Calculated properties

Sr5Ga6O14 [P21/c], Ga vacancy, site 4e at 0.39 0.06 0.21 by HSE06 => (2+/3+) defect level above the top of the valence band 0.55 eV, (2+/3+) defect level below the bottom of the conduction band 4.21 eV, (+/2+) defect level above the top of the valence band 0.72 eV, (+/2+) defect level below the bottom of the conduction band 4.04 eV, (-/+) defect level above the top of the valence band 1.67 eV, (-/+) defect level below the bottom of the conduction band 3.10 eV
NbNi5Zn2 [I4/mmm, #139] by r2SCAN => principal component of the electric field gradient at the niobium site -0.37 ×10²¹ V/m², η of the EFG at Nb 0.00, abs(C_Q) for Nb 2.84 MHz, highest ν_NQR(Nb) 0.473 MHz, principal component of the electric field gradient at the zinc site -1.98 ×10²¹ V/m², η of the EFG at Zn 0.00
Sr2Cr2O5 [Pmmm, #47], spins ferromagnetic by LDA => ΔH_f -2.75 eV/atom
GaGeS [R-3m, #166], hole transport by HSE06 with spin–orbit coupling => Seebeck coefficient at 900 K and a carrier concentration of 1e+18 cm⁻³ 343 μV/K, Seebeck coefficient at 900 K and a carrier concentration of 1e+19 cm⁻³ 345 μV/K, Seebeck coefficient at 900 K and a carrier concentration of 1e+20 cm⁻³ 175 μV/K
K2SrP4O12 [I-4, #82], K_{Sr} center, in the growth that favours it most by r2SCAN with HSE06 band edges (remark: further charges may be stable) => defect formation energy with E_F halfway between the VBM and CBM -0.73 eV
C13H16N4O2 [P21212, #18] by r2SCAN+rVV10 => electron m* (∥ c) 2.9 m_e, electron m* (∥ b) 3.5 m_e, electron effective mass along the a axis 44 m_e
Hf2ZrSnSe7S [Cm] by rev-vdW-DF2 => near-Fermi-level density of states (DOS, window half-width ≈ 0.4 eV) 0.222 states/eV per atom, enthalpy of mixing ΔH_mix from the C2/m end members Hf2ZrSnSe8 and Hf2ZrSnS8 -3.480 meV atom⁻¹
Sc2Se [C2/m, #12] by r2SCAN => volume-normalized absorption cross section of a small nanosphere in water (400–700 nm) 18 μm²/μm³, volume-normalized absorption cross section of a small nanosphere in water (700–1350 nm) 7.8 μm²/μm³
MoSeTe/PtTeSe van der Waals heterostructure by r2SCAN+rVV10 => E_b 16.59 meV/Å^2, interlayer spacing 3.622 Å, dipole-induced potential step at the interface -0.309 eV
Ni2CoTe2 [Ibam] by r2SCAN => abs(C_Q) for Co 6.74 MHz, highest ν_NQR(Co) 1.44 MHz, principal component of the electric field gradient at the tellurium site 7.59 ×10²¹ V/m², η of the EFG at Te 0.36
6H-ZnS, at 1.5 GPa by r2SCAN => lowest zone-centre optic mode frequency (negative when imaginary) 42.69 cm-1, average high-frequency dielectric constant 5.424, n_avg (long-wavelength limit, mean over directions) 2.329, refractive index difference n_e − n_o 0.009 [measured: ZnS (ZnS type) at ambient pressure: electronic permittivity 5.07; ZnS (phase not stated) at ambient pressure: refractive index 2.36 (optical region); ZnS (wurtzite, P63mc) at ambient pressure: size of the birefringence 0.02]
Sn2Se3 [R-3c, #167] by r2SCAN+rVV10 => principal component of the electric field gradient at the tin site 1.35 ×10²¹ V/m², η of the EFG at Sn 0.00, principal component of the electric field gradient at the selenium site -25.8 ×10²¹ V/m², η of the EFG at Se 0.42
hexagonal BN, V_{N} center, in the growth that favours it most by r2SCAN+rVV10 with HSE06 band edges (remark: The perfect crystal gains by a distortion that a defect or a carrier set off in another calculation, so it is probably unstable at 0 K, and these numbers are for the undistorted form) => defect formation energy with E_F halfway between the VBM and CBM 4.52 eV
ScNb4B6P2 [P-6m2], spin-orbit: if heavy by r2SCAN with the coupling to phonons => electronic heat capacity coefficient calculated with r2SCAN, after any correction for spin-orbit interaction 9.59 mJ/(mol K²)
Ba2Pd2Al3 [C2/m, #12] by r2SCAN (remark: metallic, and in good metals electrons carry most of the heat) => B/G 2.31, longitudinal sound velocity 4.05 km s⁻¹, speed of sound (transverse waves) 2.12 km s⁻¹, Debye velocity 2.37 km s⁻¹, Debye temperature θ_D 244 K, minimum lattice contribution to the thermal conductivity 0.55 W/m-K
LuTh2H6 [I4/mmm, #139], spin-orbit: if heavy by the Boltzmann equation for a metal (r2SCAN, scaled by Ziman's formula, with PBEsol's spin-orbit correction) => r2SCAN Ziman electron-phonon resistivity at 77 K, SOC-corrected where applicable 2.35 μΩ·cm
Pb (100) (Fm-3m)/HfO2 (100) (Pca21) junction by r2SCAN+rVV10 (remark: this method failed a lab check: work of separation) => work of separation 0.485 J m⁻²
FeAlSi2 [Cmcm] by r2SCAN => magnetic moment per atom 0.00 Bohr magnetons per atom
RhCo2Ni2Al5 [P4/mmm, #123] by r2SCAN => a-axis length 2.868 Å, cell length c 14.43 Å, density ρ 6.619 g/cm3, mean NN distance 2.476 Å
TmIn3 (110) (Pm-3m)/Ir2P (110) (Fm-3m) junction by r2SCAN+rVV10 => work of separation 3.12 J m⁻², d_min (film–substrate) 2.78 Å, Φ(TmIn3) − Φ(Ir2P) -1.59 eV
Y3Ga2Sn3 [Cmcm, #63] by r2SCAN => average interband contribution to Im(ε) in the 800–2500 nm range 35
Fe2Ga3 [P-3m1, #164] by r2SCAN => R at λ = 450 nm 51 %, R at λ = 550 nm 47 %, R at λ = 633 nm 51 %, R at λ = 650 nm 52 %
Cs3Gd(PO4)2 [P21, #4] by r2SCAN => calculated smallest direct gap 4.76 eV
In3AsSe3 [Cm, #8], I_{Se} center, site 2a at 0.18 0 0.09, in the growth that favours it most by r2SCAN+rVV10 with HSE06 band edges => defect formation energy with E_F halfway between the VBM and CBM 0.32 eV
LiMg3Ga3 [Cmcm, #63] by G0W0@r2SCAN => G0W0 quasiparticle lifetime of electrons 2 eV above the Fermi level 8.0 fs, λ_IMFP of electrons at an energy of 2 eV (G0W0) 6.0 nm, λ_IMFP of electrons at an energy of 5 eV (G0W0) 1.7 nm, τ_h at 2 eV (G₀W₀) 5.5 fs, hole IMFP at 2 eV (G0W0) 3.6 nm
Gd4Te3Se4 [C2/m, #12] by r2SCAN+rVV10 shifted to the HSE06 gap => calculated absorption onset relative to the band gap 0.14 eV, threshold energy for direct absorption of 10 per micrometer 2.70 eV, direct optical absorption coefficient α at λ = 589 nm 0.00 per μm, ideal solar cell efficiency η (thickness L = 0.5 μm, direct absorption) 16.2 %
Al2SbP [I-42d] by derived from AMSET without the carriers' screening of phonons (r2SCAN's bands fitted to HSE06's, with spin-orbit coupling), and from the phonons' Boltzmann equation (r2SCAN+rVV10) => ZT_max (p-type, T = 600 K, κ_ph scaled from 300 K) 0.11
KCaAs [P4/nmm, #129] by HSE06 => cell volume per atom 33.7 Å3/atom
YAgBr4 [C2/m, #12] by r2SCAN+rVV10 => hole effective mass along [010] 0.58 m_e, effective mass of holes at an angle of 4° to [10−1] 2.0 m_e, valence-band hole effective mass at an angle of 23° to the reciprocal axis c* 5.0 m_e
Y3AuAl2 [P4/mmm, #123] by r2SCAN => Y 4d projected DOS at the Fermi level (states/eV per Y atom) 0.79, Au 5d projected DOS at the Fermi level (states/eV per Au atom) 0.17, Al 3p projected DOS at the Fermi level (states/eV per Al atom) 0.34
PdTeSe3 [P-1, #2] by r2SCAN+rVV10 => electron mass 15° off the [101] direction 0.24 m_e, electron effective mass at 6° from the b axis 0.37 m_e, electron mass 22° off the [10−1] direction 0.57 m_e
NaPd5 [P6/mmm] by r2SCAN => magnetic moment per atom 0.00 Bohr magnetons per atom